First-principles data

Formula, Symmetry, Case, Method, Result
Al1 As2 In3 N2, #156, -, MS0, calculated Eg 0.0 eV
Au2 Mn1 Pd8, #12, -, r²SCAN, net magnetization 0.6 μB/atom
C1 Hf2 In1 Ti1, #123, -, r²SCAN, B0 150 GPa
Ti2Co3Pt3, Pmmm, -, r²SCAN, B0 215 GPa
Al2 Ba3 Te6, #15, -, HSE, calculated Eg 2.5 eV
high-temperature yttrium orthoborate, #15, -, "PBEsol, at the ground state's structure", estimated EC − E_5d(Ce³⁺) 0.74 eV
Co2 Pt1 Rh9, #123, -, r²SCAN, electronic density of states N(EF) with SO coupling 1.13 per eV per atom; cohesive energy per atom with spin-orbit coupling (SOC) 5.13 eV/atom
S2 Se1 Te1 Zn4, #8, +1.2% uniaxial strain along [100], HSE, calculated Eg (direct) 1.640 eV; ΔE vs. the undeformed cell 0.799 meV per atom; axial stress under uniaxial loading (tensile positive) 0.940 GPa
Y4Ag2AuGa, R-3m, -, r²SCAN, imaginary part of the dielectric constant due to interband transitions at 3 eV 11; imaginary part of the dielectric constant due to interband transitions at 5 eV 5.2
Ag2 Cd1 S4 Si1, #31, H_i, r2SCAN with HSE06 band edges, ε(+1/-1) − Ev 1.52 eV; Ec − ε(+1/-1) 0.68 eV
Hf1 S8 Ti2 V1, #156, -, rVV10, formation energy per atom -1.4 eV/atom
Al2 Br8 Ti1, #15, -, r2SCAN+U+rVV10, max. atomic-sphere spin moment ms 1.63 Bohr magnetons